Compound & Symmetry & Functional & Result \\
\hline
CoPdPt6Ni6 & Cm & r²SCAN & conventional cell volume (28 atoms) 373.6 Å³ \\
Co2O3 & C2/m & r²SCAN & unit cell volume (Z = 4) 192.4 Å³ \\
NaNiO2 & P2/c & GGA-PBEsol & cell volume 78.57 Å³; number of formula units Z 2 \\
Li2AuSn & F-43m & r²SCAN & cell volume 271.8 Å³; number of formula units Z 4 \\